Calculated properties

TeTi2 in Pnma by DFT (PBEsol) → unit-cell volume 664.2 Å³, number of formula units Z 12
C2PbSiTi4 in P-6m2 by r2SCAN meta-GGA → unit-cell volume (Z = 1) 113.6 Å³
AsHRb in P-1 by DFT (PBEsol) (remark: doubtful: it relaxed to a cell whose proportions differ from the given one's by over 8%) → unit-cell volume 148.6 Å³, number of formula units Z 2
Cd4MgTe5 in I-4m2 by DFT-LDA → unit-cell volume 669.3 Å³, number of formula units Z 2